Computed values

- NiMg4SiH4 (C2/m): r2SCAN total spin moment per formula unit 0.00 μB